First-principles data

When TaMoAs2S4 in P2/m is calculated with r2SCAN, the average volume per atom is 20.9 A^3/atom.